First-principles data

We ran r2SCAN+rVV10 on a thallium fluoride (100)/TiP<sub>2</sub>S<sub>6</sub>(100) junction and found that its work of separation is 0.12 J/m², its shortest distance across is 3.08 Å and its interface dipole is -0.03 eV.

We ran r2SCAN on In3Al2P3As2 (Imm2) and found that its lowest optical phonon at the zone centre (negative if imaginary) is 53.75 cm⁻¹.

When AgPb2US5 (Cmc21) is calculated with r2SCAN+rVV10, the net moment is 0.00 μB per atom.

When orthorhombic Bi<sub>3</sub>CoO<sub>6</sub> (Cmc2<sub>1</sub>, #36) is calculated with HSE06, the sizes of the largest moments within atomic spheres (Co) is 2.82 μB and the sizes of the largest moments within atomic spheres (O) is 0.26 μB.

When orthorhombic MgIn<sub>2</sub>SnAs<sub>4</sub> (Aem2, #39) is calculated with SCAN (remark: doubtful: it includes the strain energy of another functional's geometry), the energy of formation is -0.34 eV per atom.

When a Ti<sub>2</sub>GaC(0001)/tantalum nitride (10-11) (P-6m2) junction is calculated with r2SCAN+rVV10, the work of separation is 4.26 J/m², the shortest distance across is 2.50 Å and the contact potential is 0.46 eV.

We ran r2SCAN+rVV10 on γ-MgAgSb and found that its electrons per atom (filled shells, Ag 4d) is 9.8, its band centre from the Fermi level (filled shells, Ag 4d) is -6.09 eV, its electrons per atom (filled shells, Sb 5s) is 1.8, its band centre from the Fermi level (filled shells, Sb 5s) is -9.97 eV, its electrons per atom (filled shells, Sb 5p) is 4.4 and its band centre from the Fermi level (filled shells, Sb 5p) is -3.32 eV.

We ran r2SCAN shifted to the HSE06 gap on PrCuS2 (P21/c) (remark: 4f levels left out) and found that its calculated onset above band gap is 0.07 eV, its onset of direct absorption at 10 per μm is 2.78 eV, its direct absorption at 589 nm is 0.87 per μm and its efficiency of an ideal solar cell 0.5 μm thick by direct absorption is 19.5 %.

We ran r2SCAN on the silicon-aluminum pair (SiHf–AlHf) in polar orthorhombic HfO<sub>2</sub> (Pca2<sub>1</sub>, #29) and found that its metastable transition level above valence band (-1/-2) is 4.52 eV and its metastable transition level above valence band (-2/-3) is 4.26 eV.

We ran r2SCAN+U shifted to the HSE06 gap on Na3CrSiO4(CO3) (P21/m, no. 11) and found that its refractive index at long wavelengths is 1.64, its electronic permittivity is 2.69, its refractive index at 589 nm is 1.66, its birefringence at long wavelengths is 0.076, its birefringence at 589 nm is 0.079 and its Abbe number is 48.

We ran r2SCAN+rVV10 on a (110)-oriented surface of monoclinic Cu<sub>2</sub>InGaTe<sub>2</sub>Se<sub>2</sub> (C2, #5) (top layer Cu, then Se, from the bulk band edges) and found that its surface ionization energy is 4.91 eV.

We ran r2SCAN on tetragonal Pt<sub>2</sub>ZnIn (I4/mmm, #139) and found that its colour CIELAB (L*) is 74, its colour CIELAB (a*) is 10, its colour CIELAB (b*) is -1 and its colour CIELAB (C*) is 10.

When monoclinic Pa<sub>2</sub>PBr<sub>2</sub> (C2/m, #12) is calculated with HSE06, the sizes of the largest moments within atomic spheres (Pa) is 0.86 μB.

When monoclinic C<sub>13</sub>H<sub>7</sub>Cl<sub>2</sub>FO<sub>2</sub> (P2<sub>1</sub>, #4) is calculated with r2SCAN+rVV10, the bulk modulus is 12 GPa.

We ran r2SCAN on tetragonal CoRhSn<sub>4</sub> (I4/mcm, #140) and found that its energy of formation is -0.09 eV per atom.

When monoclinic Zr<sub>4</sub>Pd<sub>3</sub>Au (Pm, #6) is calculated with r2SCAN, the elastic constant (C46) is 1.9 GPa.